## SCl₂ (sulfur dichloride) (space group P2₁, No. 4)
r2SCAN+D4 results
unit cell volume: 172.1 Å³
number of atoms in the cell: 6

## Cu₂Nb₂SeS₅ (space group Cm, No. 8)
SevenNet-0 (machine-learned potential) results
unit cell volume: 342.0 Å³
number of formula units Z: 2

## K3Be2(N3)N2 (space group Aea2)
r2SCAN results
unit cell volume: 586.0 Å³
number of formula units Z: 4

## In₄B (space group R-3, No. 148)
r2SCAN results
unit cell volume (hexagonal axes): 4264 Å³
number of atoms in the cell: 180
volume per atom: 23.69 Å³